Simulation summary

[r²SCAN] PaLiCSe in No. 166: mean atomic volume = 18.1 Å³ per atom
[r2SCAN+rVV10] ZnMnIn4Se8 in P-4: critical temperature for antiferromagnetic order = 18 K, magnetic ordering temperature in the mean-field approximation = 30 K, Curie–Weiss temperature = -38 K, magnon bandwidth = 3.6 meV
[r2SCAN+rVV10] orthorhombic PdS₂ in No. 61: ratio of bulk modulus to shear modulus = 1.98, longitudinal sound velocity v_L = 4.24 km s⁻¹, transverse elastic wave velocity v_t = 2.33 km s⁻¹, average elastic wave velocity v_m = 2.60 km s⁻¹, Debye temperature θ_D = 289 K, κ_L,min = 0.69 W m-1 K-1
[r²SCAN] Y4Zr3O12 in P-1, (01-2) surface: surface energy γ = 0.99 J m-2
[r2SCAN+rVV10 and r2SCAN] SmKGeSe₄ in No. 4: elastic modulus c46 = 0.7 GPa
[r2SCAN+rVV10 with HSE06 band edges] BeCdTe₂ in No. 122, Vac_Te defect (remark: further charges may be stable): (+2/0) thermodynamic transition level above the valence band edge = 0.64 eV, (+2/0) thermodynamic transition level below the conduction band edge = 2.10 eV, (0/-2) thermodynamic transition level above the valence band edge = 2.02 eV, (0/-2) thermodynamic transition level below the conduction band edge = 0.71 eV
[HSE06] Cd2HgSe3 in Cc, +0.75% biaxial strain in the (001) plane: mean atomic volume = 29.5 Å³ per atom
[r2SCAN+U+rVV10] Ga₂FeCl₈ in No. 15: heat of formation = -1.28 eV per atom
[r2SCAN+rVV10] BaSb2P in C2/m: ratio of bulk modulus to shear modulus = 1.86, longitudinal sound velocity v_L = 3.43 km s⁻¹, transverse elastic wave velocity v_t = 1.92 km s⁻¹, average elastic wave velocity v_m = 2.14 km s⁻¹, Debye temperature θ_D = 201 K, κ_L,min = 0.40 W m-1 K-1
[PBEsol] CdAlAsSe in R3m: mean atomic volume = 25.1 Å³ per atom
[r²SCAN] Mg₅B₃O₉F in No. 62: effective mass of electrons along the crystallographic b axis = 0.45 mₑ, m_e* along a = 0.46 mₑ, electron effective mass m_e* along the c direction = 0.53 mₑ
[r²SCAN] AgCuSr₂N in No. 123: bulk modulus B = 59 GPa
[HLE17] RuIr3Ga4 in Im-3m: density of states within about 0.4 eV of the Fermi energy = 0.222 states/eV per atom
[r²SCAN] Fe₃UB₂ in No. 191: plasma frequency = 4.06 eV, v_F,rms = 3.32 ×10⁵ m/s, electrical resistivity times electron MFP = 11.9 ×10⁻¹⁶ Ω m², lowest free-carrier plasma energy = 3.09 eV, largest principal value of ω_p = 5.51 eV, figure of merit ρλ along the optimal transport axis = 7.38 ×10⁻¹⁶ Ω m²
[r2SCAN+rVV10 shifted to the HSE06 gap] Cu₂Mg₂Ba₃Sb₄ in No. 164: n_⊥c (λ = 589 nm) = 4.41, refractive index n_c at 589 nm = 4.23
[r2SCAN with HSE06 band edges] Zn₂Sr₂O₂SeS in No. 156, Vac_Sr defect, site 1b at 1/3 2/3 0.49: emission bandwidth at room temperature for electron capture by a center of charge -1 = 0.47 eV